crystal, space group, theory, remark, result
Ta2Pd6Pt, C2/m, DFT-r2SCAN, -, electric field gradient Vzz at Ta -2.94 ×10²¹ V/m²; modulus of the tantalum nuclear quadrupole coupling e²Qq/h 225 MHz
C13H13NO6, P-1, DFT-HSE06, -, theoretical lowest direct bandgap 3.03 eV; theoretical band-gap energy (incl. SOC) 2.96 eV
Sr2CeRhO6, P2_1/c, DFT-r2SCAN, -, average volume per atom 14.0 Å³ per atom
Bi2O2S, C2/c, r2SCAN shifted to the HSE06 gap + spin-orbit coupling, -, refractive index along the b axis at 589 nm 3.14; n(589 nm) nearly ⊥ ab 3.52; refractive index at 589 nm in a direction 3° from the a axis 4.21
SrLuCuS3, Cmcm, "r2SCAN, averaged at 300 K, over all directions", -, average hole effective mass 0.99 m₀
Zr2TiCu, P4/mmm, AM05, -, softest optical mode frequency at q = 0 (negative if unstable) 115.8 cm^-1
Fm-3m HfO2(111) on Pnnm FeAs2(001), -, r2SCAN+rVV10 with HSE06 band edges, -, valence band offset (HfO2 relative to FeAs2) -2.94 eV; conduction band offset (HfO2 relative to FeAs2) 1.17 eV
GaAl2P2Sb, I-4m2, PET-MAD-S 1.6+D3(BJ) (machine-learned potential), without LO-TO splitting, highest Γ-point phonon frequency 416 cm^-1